First-principles data

Within r2SCAN, WMoNi2P4 [P-6m2] is found to have a unit-cell volume of 107.4 Å³, a number of formula units Z of 1 and a volume per atom of 13.43 Å³.
cubic Laves phase GdRh2 was studied in BLYP, where its unit-cell volume equals 456.2 Å³ and its number of atoms in the cell equals 24.
SnTiO4 [P312] was studied in rigid-ion Morse (force field) (remark: doubtful), where its unit-cell volume equals 312.3 Å³ and its number of atoms in the cell equals 12.
In3O4 [Fd-3m] was studied in r2SCAN, where its unit-cell volume equals 795.2 Å³ and its number of formula units Z equals 8.
LaScPd2InGa [P2/m] was studied in SevenNet-0 (machine-learned potential), where its unit-cell volume (12 atoms) equals 260.1 Å³.
LuHfTaNbC4 [P2/m] was studied in r2SCAN, where its unit-cell volume (Z = 1) equals 96.88 Å³.
Within r²SCAN+rVV10, Cs10Po4Se [I4/m] is found to have a unit-cell volume (Z = 2) of 1759 Å³.
Within r²SCAN+U, sodium metavanadate [R3m] is found to have a unit-cell volume (hexagonal axes) of 162.9 Å³ and a number of formula units Z of 3.
Within r2SCAN, NaBrF2 [R-3m] is found to have a unit-cell volume (hexagonal axes) of 214.7 Å³ and a number of formula units Z of 3.
Within EAM (force field), PtAg5 [P4/mmm] is found to have a unit-cell volume of 98.62 Å³ and a number of atoms in the cell of 6.
Within SevenNet-0 (machine-learned potential), SrZn2Sb2 [P-3m1] is found to have a unit-cell volume of 140.2 Å³ and a number of formula units Z of 1.
Within PET-MAD-S 1.6 (machine-learned potential), cubic perovskite rubidium magnesium fluoride [Pm-3m] is found to have a unit-cell volume (Z = 1) of 66.72 Å³.